Simulation summary

Within DFT-r2SCAN, NiGeIrO$_{6}$ (P$\bar{3}$1c) is found to have a paramagnetic Curie–Weiss temperature of -481 K.